{"compound": "Pb2Hf7O16", "space_group": "R-3", "method": "DFT-r2SCAN", "crystal density [g/cm3]": 10.18, "mean NN distance [angstrom]": 2.109, "lattice constant a [angstrom]": 6.363, "unit-cell edge length c [angstrom]": 26.79, "mean distance d_avg of the 8 nearest atoms from the Pb site [angstrom]": 2.629}
{"compound": "tetragonal Ba4Fe2S4I5", "space_group": "I4/m, #87", "method": "r2SCAN+rVV10", "band gap pressure coefficient [meV/GPa]": -60.6, "calculated dE_g/d ln V [eV]": 1.89, "calculated V(∂E_g^dir/∂V) [eV]": 2.04, "logarithmic volume derivative of the magnetic moment": 0.14, "bulk modulus under hydrostatic loading [GPa]": 31.1}
{"compound": "tetragonal IrPd2Al3", "space_group": "P4/mmm, #123", "method": "DFT-r2SCAN", "avg. Bader vol. (Ir) [Å3]": 24.2, "avg. Bader vol. (Pd) [Å3]": 21.3, "avg. Bader vol. (Al) [Å3]": 5.6}
{"compound": "monoclinic C3H6ClN3", "space_group": "P21/c, #14", "method": "r2SCAN+rVV10", "effective mass of electrons [m0]": 6.60}
{"compound": "CaHI2", "space_group": "C2/m", "method": "r2SCAN+rVV10", "volume per atom [Å³ per atom]": 33.4}
{"compound": "HfB2(10-11) (P6/mmm) with a WN(10-10) (P-6m2) overlayer", "method": "r2SCAN+rVV10", "separation work [J/m2]": 2.71, "d_min (film–substrate) [angstrom]": 1.59, "interfacial contact potential [eV]": 0.825}
{"compound": "hexagonal neodymium phosphate", "system": "T/K = 300", "method": "DFT-r2SCAN", "median phonon mean free path for heat conduction [nm]": 31, "median group velocity of heat-carrying phonons [km/s]": 3.0, "thermal-conductivity-weighted median phonon lifetime [ps]": 8.6}
{"compound": "BaCa2MoN4", "space_group": "Pbca", "method": "DFT-r2SCAN", "energy above hull (E_hull) [meV atom⁻¹]": 0.0, "crystal binding energy relative to isolated atoms [eV atom⁻¹]": 5.07, "crystal density [g/cm3]": 4.43}
{"compound": "monoclinic Ca2BiMnO6", "space_group": "P21/c, #14", "system": "temperature: 300", "method": "Boltzmann equation in the hybrid HSE06", "mean relative phonon linewidth at room temperature (BTE, HSE06) [%]": 3.41, "relative coherence contribution to the lattice thermal conductivity at room temperature (BTE, HSE06) [%]": 30.88}
{"compound": "tetragonal SrCa2BiN", "space_group": "P4/mmm, #123", "system": "T/K = 600", "method": "r2SCAN+rVV10", "a-axis lattice thermal conductivity of a single 100 nm grain [W/m-K]": 2.0, "single-grain lattice thermal conductivity κ_l (b axis, 100 nm grain) [W/m-K]": 2.0, "κ_L ∥ c (within one 100 nm grain) [W/m-K]": 1.5}
{"compound": "trigonal SrMgPt2Ga2", "space_group": "P-3m1, #164", "method": "DFT-r2SCAN", "modulus of elasticity in shear [GPa]": 35.4, "tensile modulus [GPa]": 93.1, "Poisson's ratio": 0.31, "crystal density [g/cm3]": 8.80, "bulk modulus under hydrostatic loading [GPa]": 79.2, "Ranganathan–Ostoja-Starzewski anisotropy index": 0.74}
{"compound": "monoclinic Ba2BiTaO6", "system": "uniaxial strain ε = -0.75% along [001]", "method": "G0W0+BSE", "median of the optical transition energies [eV]": 6.577}
{"compound": "ScZrNi4In2", "space_group": "P-6m2", "method": "DFT-r2SCAN", "CIELAB lightness L*": 71, "a* value": -1, "CIELAB b* (+ yellow, − blue)": -6, "C* value in CIELAB color space": 6}
{"compound": "brackebuschite (Pb2MnV2O8(OH))", "method": "r2SCAN+U shifted to the HSE06 gap", "static index of refraction (electronic only)": 2.18, "ε_inf": 4.73, "real refractive index (589 nm)": 2.25, "static electronic birefringence": 0.138, "birefringence at 589 nm": 0.152, "direct absorption onset at α = 1 μm⁻¹ [eV]": 3.29}
{"compound": "rhombohedral silver antimony telluride", "method": "r2SCAN+rVV10", "N(E_F) [per eV per atom]": 0.25}
{"compound": "orthorhombic Li2MnCl4", "space_group": "Imma, #74", "method": "r2SCAN+U", "V_zz(Mn) [×10²¹ V/m²]": -2.15, "electric field gradient asymmetry η at the manganese nucleus": 0.23, "unsigned quadrupole coupling constant (QCC) of Mn [MHz]": 17.1, "highest zero-field quadrupole resonance frequency of the Mn nuclei [MHz]": 5.09}